Computed values

| compound | symmetry | system | theory | remark | γ_surf [J m⁻²] |
|---|---|---|---|---|---|
| Zn5S3Te2 | C2 | (100) surface, 4.5 Å film | DFT (PBE) | doubtful: it includes the strain energy of another functional's geometry | 0.56 |